Simulation summary

| Crystal | Symmetry | Functional | Result |
|---|---|---|---|
| Ga4Cu2Hf3 | No. 8 | DFT (r2SCAN) | minimum copper–gallium bond distance d_min 2.37 Å; dNN(Ga–Ga) 2.49 Å; minimum hafnium–copper bond distance d_min 2.82 Å; minimum hafnium–gallium bond distance d_min 2.82 Å |
| HfRb2Ge3O9 | No. 176 | DFT (r2SCAN) | minimum germanium–oxygen bond distance d_min 1.72 Å; minimum hafnium–oxygen bond distance d_min 2.07 Å; minimum rubidium–oxygen bond distance d_min 2.94 Å |
| K2GeSe3 | No. 12 | r2SCAN+rVV10 | minimum germanium–selenium bond distance d_min 2.30 Å; minimum potassium–selenium bond distance d_min 3.22 Å |
| MgBeTe2 | Pmn21 | r2SCAN+rVV10 | minimum beryllium–tellurium bond distance d_min 2.45 Å; minimum magnesium–tellurium bond distance d_min 2.74 Å |
| SrFe4Sn6 | Fmm2 | DFT (r2SCAN) | dNN(Fe–Fe) 2.43 Å; minimum iron–tin bond distance d_min 2.57 Å; minimum strontium–tin bond distance d_min 3.41 Å |
| KHf2P3O12 | No. 167 | DFT (r2SCAN) | minimum phosphorus–oxygen bond distance d_min 1.53 Å; minimum hafnium–oxygen bond distance d_min 2.05 Å; minimum potassium–oxygen bond distance d_min 2.81 Å |
| CaGeB2O6 | No. 15 | DFT (r2SCAN) | minimum boron–oxygen bond distance d_min 1.36 Å; minimum germanium–oxygen bond distance d_min 1.86 Å; minimum calcium–oxygen bond distance d_min 2.28 Å |
| Ni2InP | Pmmn | DFT (r2SCAN) | minimum nickel–phosphorus bond distance d_min 2.20 Å; minimum nickel–indium bond distance d_min 2.70 Å |
| HfNb3P6O24 | No. 146 | DFT (r2SCAN) | minimum phosphorus–oxygen bond distance d_min 1.51 Å; minimum niobium–oxygen bond distance d_min 1.95 Å; minimum hafnium–oxygen bond distance d_min 2.04 Å |
| CdRb2Cs2P2 | No. 166 | r2SCAN+rVV10 | minimum cadmium–phosphorus bond distance d_min 2.39 Å; minimum rubidium–phosphorus bond distance d_min 3.31 Å; minimum cesium–phosphorus bond distance d_min 3.65 Å |
| NiLa4B14 | No. 128 | DFT (r2SCAN) | dNN(B–B) 1.77 Å; minimum nickel–boron bond distance d_min 2.29 Å; minimum lanthanum–boron bond distance d_min 2.78 Å |
| NaAg5Br8 | I-4 | r2SCAN+rVV10 | minimum silver–bromine bond distance d_min 2.68 Å; minimum sodium–bromine bond distance d_min 2.80 Å |